compound; symmetry; case; functional; remark; result
ordered Cd0.25Hg0.5Mg0.25S; Cm; -; r²SCAN+rVV10; -; directional harmonic mean hole mass ⟨1/m_h*⟩⁻¹ 0.308 m_e
CeReH9; P63/mmc; -; DFT (r2SCAN); -; "magnitude of m_s(Ce) with SOC 1.26 Bohr magnetons; net spin moment with SOC 1.86 μB per formula unit"
V2Fe6Co; I4/mmm; -; DFT (r2SCAN); -; "density 7.64 g/cm^3; decomposition energy ΔE_d (compound minus competing phases) 14 meV per atom; crystal binding energy relative to isolated atoms 4.80 eV atom⁻¹; N(E_F) 0.39 per eV per atom"
ordered Ca2Ge0.5Si0.5; R-3m; at a temperature of 600 K; DFT (r2SCAN); -; "50% quantile of the κ_L-weighted phonon frequency distribution 71 cm^-1; 90% quantile of the κ_L-weighted phonon frequency distribution 164 cm^-1"
Pd2Si; Pnma; -; DFT (r2SCAN); -; avg. Im ε_inter for λ from 800 to 2500 nm 22
Mg6GeO8; Fm-3m; oxygen vacancy defect, Wyck. 24e, frac. coords [0.23, 0, 0]; hybrid DFT (HSE06); further charges may be stable; "(2+/+) level relative to the valence band maximum 2.90 eV; (2+/+) level's depth below the conduction band minimum 3.28 eV; (+/0) level relative to the valence band maximum 3.38 eV; (+/0) level's depth below the conduction band minimum 2.80 eV"
γ-In2Se3; -; -; DFT (r2SCAN); -; LTC in the direction of easiest heat flow at room temperature from the phonon Boltzmann equation at the r2SCAN level 1.28 W/m-K
Y2AuZn7; P-4m2; -; DFT (r2SCAN); -; calculated band-gap energy 0.0 eV